DFT results

With HSE06+D3, we obtain for hexagonal GeSi7C8 [P63mc] a cell volume of 327.7 Å³ and a number of formula units Z of 2.
With r2SCAN, we obtain for tetragonal HgHf2 [I4/mmm] a unit cell volume of 129.1 Å³ and a number of formula units Z of 2.
Calculations on gold with rVV10 yield a cell volume (4 atoms) of 74.62 Å³ and a volume per atom of 18.66 Å³.
With PBEsol, we obtain for In2PAs [P3m1] a volume of the conventional unit cell of 213.9 Å³, a number of formula units Z of 2 and a volume per atom of 26.74 Å³.